First-principles data

[r2SCAN] B5ThY [P2_1/c], (0 1 1)-oriented surface: E_surf = 1.85 J m-2
[r²SCAN+rVV10] AgAlTe4Zn2 [I-42m], (0 0 1)-oriented surface: E_surf = 0.48 J m-2
[r2SCAN] GeO6TeZn [P312], (0001)-oriented surface (remark: may be polar): E_surf = 1.84 J m-2
[r2SCAN] CaSnSr [Pnma], (1 0 1)-oriented surface: E_surf = 0.69 J m-2
[r²SCAN+U] BaNi3O7 [R-3], (2-1-13)-oriented surface, spin polarization neglected: E_surf = 1.18 J m-2
[r²SCAN+rVV10] Ca2Li10Se4Te3 [P-3m1], (01-12)-oriented surface: E_surf = 0.49 J m-2
[r2SCAN] Nb2OsB2 [P4/mnc], (110) surface: E_surf = 3.14 J m-2
[r²SCAN+rVV10] Sn15CH64 [P1], (0 0 1)-oriented surface: E_surf = 0.08 J m-2
[EAM (force field)] PdTa5W4 [P4/mmm], (1 1 0)-oriented surface, 9.1-Å-thick slab: E_surf = 2.10 J m-2
[r²SCAN+rVV10] GeNiO3 [R-3], (0001)-oriented surface, 13.6-Å-thick slab: E_surf = 1.25 J m-2
[r2SCAN] BFe5Si2 [I4/mcm], (1 0 1)-oriented surface: E_surf = 1.93 J m-2
[PBEsol] Sr4GaBi [C2/c], (110) surface, 15.1 Å film (remark: doubtful: a label or description may not fit the structure that was computed): E_surf = 0.40 J m-2